Calculated properties

Q: What does r2SCAN+rVV10 give for the (102) surface of tetragonal Hg2InGaAl2S8 (P-4) (remark: a learned potential puts a cut that couldn't be used 0.09 J/m² lower)?
A: The surface semilocal ionisation energy is 6.82 eV and the surface semilocal electron affinity is 4.44 eV.

Q: What does r2SCAN meta-GGA give for Cu3Ni3Te8 (R-3m)?
A: The sizes of spin moments (with spin-orbit coupling, Ni) is 0.38 μB and the net spin moment (with spin-orbit coupling) is 1.41 μB per formula unit.